- trigonal Ga₃Al₃P₂Sb₄ [P3m1]: PET-OMat-S (machine-learned potential) unit cell volume 323.0 Å³, number of formula units Z 1, volume per atom 26.91 Å³
- SrCa2P2 [P-3m1]: mBEEF unit cell volume 145.7 Å³, number of atoms in the cell 5, volume per atom 29.14 Å³
- trigonal InAl₅As₃Bi₃ [P3m1]: rev-vdW-DF2 unit cell volume 346.8 Å³, number of formula units Z 1
- Cs2HfTe3 [Cmcm]: r2SCAN+rVV10 unit-cell volume 1051 Å³, number of formula units Z 4, volume per atom 43.79 Å³
- orthorhombic TiVW₂N₂ [Imm2]: HSE06 volume of the unit cell (12 atoms) 135.5 Å³, volume per atom 11.29 Å³
- double perovskite Ba₂ScNbO₆: N12 cell volume (Z = 4) 545.0 Å³, volume per atom 13.63 Å³
- trigonal InBSb₂ [P3m1]: PET-OMat-S (machine-learned potential) cell volume 103.1 Å³, number of formula units Z 1
- cubic La₂CuTiS₆ [Fm3̄m]: PBEsol cell volume V (40 atoms) 788.3 Å³, volume per atom 19.71 Å³